Computed values

Crystal, Symmetry, System, Functional, Relative area of the {001} form in the equilibrium morphology [%]
Li4RhH5, I4/m, face: (0 0 1), DFT-r2SCAN, 0.0